crystal	symmetry	case	theory	remark	calculated optical bandgap (Eg^opt) [eV]
orthorhombic CsLu7Se11	Cmce	on the r2SCAN+rVV10 structure	r²SCAN+rVV10 with independent particles and HSE06's gap, where absorption reaches 1 per μm	by direct transitions alone, 0.55 eV above the indirect gap	2.80